* Ba5Ga5Sn (space group P-6m2): DFT (r2SCAN) permittivity at 633 nm (ε1) 4.7, permittivity at 633 nm (ε2) 21